NiAu9Ta2 [P4/mmm] was studied in r²SCAN, where its unit cell volume equals 204.6 Å³, its number of formula units Z equals 1 and its volume per atom equals 17.05 Å³.
Mg4Rh3Ir [R-3m] was studied in optB88-vdW, where its unit cell volume (hexagonal axes) equals 360.5 Å³ and its number of formula units Z equals 3.
Within r²SCAN, GaLuGd2O6 [Cmc21] is found to have a unit cell volume (Z = 4) of 536.4 Å³ and a volume per atom of 13.41 Å³.
AlAg2Mg [Fm-3m] was studied in GGA-PBEsol, where its unit cell volume (16 atoms) equals 265.0 Å³.
AlCu6Ir [R-3m] was studied in MACE-MPA-0 (machine-learned potential), where its unit cell volume (hexagonal axes, 24 atoms) equals 303.5 Å³.
CuZrLa [Cmcm] was studied in GGA-PBEsol, where its unit cell volume equals 267.5 Å³, its number of atoms in the cell equals 12 and its volume per atom equals 22.29 Å³.
Within MACE-MPA-0 (machine-learned potential), Co8Ru [I4/mmm] is found to have a unit cell volume of 203.5 Å³ and a number of atoms in the cell of 18.
Within GGA-PBEsol, B3As2Sb [P3m1] is found to have a unit cell volume (6 atoms) of 89.92 Å³.
Within r²SCAN, Sn8PdAgLa4 [Cm] is found to have a unit cell volume of 777.6 Å³, a number of atoms in the cell of 28 and a volume per atom of 27.77 Å³.
CuLiC2 [P4/mmm] was studied in r2SCAN+SOC, where its unit cell volume equals 54.73 Å³ and its number of atoms in the cell equals 4.
ilmenite-type zinc metastannate [R-3] was studied in HSE06, where its unit cell volume (hexagonal axes) equals 344.2 Å³, its number of formula units Z equals 6 and its volume per atom equals 11.47 Å³.
ordered Cd0.75Hg0.25S0.75Se0.25 [Pm] was studied in GGA-PBEsol, where its unit cell volume equals 205.5 Å³ and its number of atoms in the cell equals 8.
Al2Au2SeS3 [P1] was studied in r²SCAN, where its unit cell volume equals 156.5 Å³ and its number of formula units Z equals 1.
Within r²SCAN, Ta2YLa5O14 [C2/m] is found to have a unit cell volume (44 atoms) of 645.8 Å³.
Within r2SCAN+rVV10, Li2InBr3 [Cmcm] is found to have a unit cell volume (24 atoms) of 585.6 Å³.
NbTiC2 [R-3m] was studied in r²SCAN, where its unit cell volume (hexagonal axes, 12 atoms) equals 128.5 Å³ and its volume per atom equals 10.71 Å³.
Within r2SCAN+D3(BJ), HfSSe [P63mc] is found to have a unit cell volume (Z = 2) of 144.2 Å³ and a volume per atom of 24.03 Å³.
LaPd2Ga [P63/mmc] was studied in r²SCAN, where its unit cell volume equals 164.8 Å³, its number of atoms in the cell equals 8 and its volume per atom equals 20.59 Å³.
Within GGA-PBEsol, C11b PdTi2 is found to have a unit cell volume (6 atoms) of 93.08 Å³.
Within SevenNet-0+D3(BJ) (machine-learned potential), WCu2P2Cl2 [Fmm2] is found to have a unit cell volume (28 atoms) of 612.4 Å³.
Within rev-vdW-DF2, ordered P2Se1.5S1.5 [P21] (remark: doubtful: it relaxed to a cell whose proportions differ from the given one's by over 8%) is found to have a unit cell volume of 463.3 Å³, a number of atoms in the cell of 20 and a volume per atom of 23.17 Å³.
GaCuSeS [I212121] was studied in PBE0+SOC, where its unit cell volume (Z = 4) equals 327.2 Å³.
Within PET-OMat-S (machine-learned potential), Mn4TiCaSi4 [C2/m] is found to have a unit cell volume of 294.9 Å³, a number of atoms in the cell of 20 and a volume per atom of 14.75 Å³.
Within r²SCAN, KAgO [Cmcm] is found to have a unit cell volume (12 atoms) of 295.1 Å³ and a volume per atom of 24.59 Å³.
Zr4Hf2Sc [R-3m] was studied in GGA-PBEsol, where its unit cell volume (hexagonal axes, 21 atoms) equals 469.5 Å³ and its volume per atom equals 22.36 Å³.
Within LDA, ordered In0.75Ga0.25P0.75As0.25 [Pm] is found to have a unit cell volume (8 atoms) of 192.3 Å³ and a volume per atom of 24.04 Å³.
TiVO4 [P-421m] was studied in MACE-MPA-0 (machine-learned potential), where its unit cell volume equals 126.6 Å³, its number of atoms in the cell equals 12 and its volume per atom equals 10.55 Å³.
Within HSEsol, L21 GaVCo2 is found to have a unit cell volume (Z = 4) of 184.5 Å³.
Within r2SCAN+U, Fe2Cs7F11 [I4/mmm] is found to have a unit cell volume of 868.0 Å³ and a number of formula units Z of 2.
Within GGA-PBEsol, Ti3ZrS7O [Cm] is found to have a unit cell volume (Z = 2) of 473.4 Å³ and a volume per atom of 19.72 Å³.
Within MACE-MPA-0 (machine-learned potential), nickel diselenide (NiSe2) [Pa-3] is found to have a unit cell volume (12 atoms) of 208.0 Å³ and a volume per atom of 17.34 Å³.
Within GGA-PBEsol, Ca2ZrS2Se2 [I4/mmm] is found to have a unit cell volume of 352.0 Å³ and a number of atoms in the cell of 14.